First-principles data

| crystal | symmetry | theory | Gd spin moment [μ_B] |
|---|---|---|---|
| Ca4GdO(BO3)3 | Cm | BEEF-vdW | 6.81 |